First-principles data

Within DFT-r2SCAN, In$_6$SeS$_3$ (Pm) is found to have a volume of the unit cell (10 atoms) of 254.0 Å³. RaNiSi (Pnma) was studied in DFT-r2SCAN, where its volume of the unit cell (Z = 4) equals 314.5 Å³.